{"compound": "GaIn₃As₄ system at a strain level of −1 percent", "method": "golden rule with model ε(q) on k·p from HSE with spin-orbit coupling, exact exchange interpolated by composition", "log10 of the direct electron Auger coefficient Cn [cm⁶/s]": -28.17}
{"compound": "Mn3Co8Si5", "space_group": "Pm-3m", "method": "r2SCAN", "largest atomic moment [μB]": 3.19, "magnetisation [T]": 1.15, "size of the spin polarisation at Fermi level [%]": 100, "lead of parallel spins over the best other order [meV per magnetic atom]": 123}
{"compound": "B₂NdO₈Tc", "space_group": "P-1", "system": "nonmagnetic calculation", "method": "r²SCAN+rVV10", "bulk modulus [GPa]": 28}
{"compound": "barium magnesium tetrafluoride", "space_group": "Cmc2₁", "method": "r2SCAN", "electronic permittivity": 2.23, "lowest optical vibration at Γ [cm⁻¹]": 55, "highest vibration at Γ, with the longitudinal shift [cm⁻¹]": 569}
{"compound": "Ca₂GeHg", "space_group": "Fm-3m", "method": "r2SCAN", "density [g/cm³]": 5.82, "energy above competing phases [meV/atom]": 9, "cohesive energy [eV/atom]": 2.80, "states at Fermi level [per eV per atom]": 0.038}
{"compound": "FeH₈SrZn₂", "space_group": "P-3m1", "method": "r2SCAN", "net magnetic moment [μB/atom]": 0.00}
{"compound": "BrCl₂Rb₃", "space_group": "P-3m1", "method": "PBE", "static dielectric constant": 9.6}
{"compound": "Tl3BrF2", "space_group": "P4mm", "method": "HSEsol", "theoretical least direct gap [eV]": 3.18, "density [g/cm³]": 7.62, "energy above competing phases [meV/atom]": 33}